DFT results

We ran PBEsol on SrAlGe [P-6m2] and found that its conventional cell volume (3 atoms) is 74.32 Å³ and its volume per atom is 24.77 Å³.